Calculated properties

Within GGA-PBEsol, BaB3C5 [Amm2] is found to have a volume of the conventional unit cell of 248.5 Å³ and a number of formula units Z of 2.

Within PET-MAD-S 1.6 (machine-learned potential), Li$_{6}$Po$_{2}$Te [Immm, orthorhombic] is found to have a volume of the conventional unit cell of 438.7 Å³, a number of formula units Z of 2 and a volume per atom of 24.37 Å³.

Within PET-MAD-S 1.6 (machine-learned potential), CsKGe2F6 [Pm] is found to have a volume of the conventional unit cell (10 atoms) of 199.8 Å³ and a volume per atom of 19.98 Å³.

NbRuMo4 [P3m1] was studied in HISS, where its volume of the conventional unit cell (6 atoms) equals 92.02 Å³.

ordered In$_{0.5}$Al$_{0.5}$ [Cmmm, orthorhombic] was studied in PET-OMAD-S (machine-learned potential), where its volume of the conventional unit cell equals 86.10 Å³ and its number of atoms in the cell equals 4.

Within GGA-PBEsol, La$_{2}$O$_{9}$V$_{2}$ [C2/m, monoclinic] is found to have a volume of the conventional unit cell of 339.6 Å³ and a number of formula units Z of 2.

Within rev-vdW-DF2, MoSeTe [Cm] is found to have a volume of the conventional unit cell of 551.8 Å³ and a number of atoms in the cell of 24.

Within GGA-PBEsol, CrTa$_{3}$ [Pm-3n, cubic] is found to have a volume of the conventional unit cell of 131.7 Å³, a number of formula units Z of 2 and a volume per atom of 16.47 Å³.

Ga$_{3}$HfTl$_{6}$Zr$_{2}$ [Fmmm, orthorhombic] was studied in r²SCAN, where its volume of the conventional unit cell equals 1047 Å³ and its number of formula units Z equals 4.

Within GGA-PBEsol, C$_{2}$SiZr [R3m, rhombohedral] is found to have a volume of the conventional unit cell (hexagonal axes, Z = 3) of 157.7 Å³ and a volume per atom of 13.14 Å³.

Cl$_{2}$NbO [C2/m, monoclinic] was studied in r²SCAN+D3(BJ), where its volume of the conventional unit cell equals 319.5 Å³ and its number of formula units Z equals 4.

Within r²SCAN, Cl$_{2}$ILiO$_{2}$ [Cmcm, orthorhombic] is found to have a volume of the conventional unit cell (Z = 4) of 447.6 Å³ and a volume per atom of 18.65 Å³.